Calculated properties

Crystal, Functional, Remark, Result
Ag9In4 with Ni on 7 of 36 Ag sites, r2SCAN, it fails the test of stability, volume change relative to the constituent elements -7.32 %; formation energy relative to the pure elements -0.0378 eV/atom; energy relative to competing phases 0.057 eV/atom
Cu10Sn3(s), r2SCAN, -, volume change relative to the constituent elements -8.57 %; formation energy relative to the pure elements 2.5 kJ/mol; energy relative to competing phases 32.5 kJ/mol